DFT results

With DFT-r2SCAN, we obtain for Ru3IrGa4 (Pmmm) a spin polarisation at Fermi level of -15 %.

With r2SCAN+U, we obtain for Tl3Cu2NiF9 (P-3m1) a spin polarisation at Fermi level of -100 %.

Calculations on AgCuPdF6 (P4_2nm) with r2SCAN+U yield a spin polarisation at Fermi level of -100 %.

Calculations on Pd5Pt6Au (Immm) with DFT-r2SCAN yield a spin polarisation at Fermi level of -18 %.

Calculations on NiMnAsO6 (P-31c) with r2SCAN+U yield a spin polarisation at Fermi level of -100 %.

With r2SCAN+rVV10, we obtain for Ba3GaBi (C2/m) a spin polarisation at Fermi level of -67 %.